Calculated properties

Compound; Symmetry; Functional; Computed band gap [eV]
tetragonal SiTcTh; P4/nmm; DFT-r2SCAN; 0.00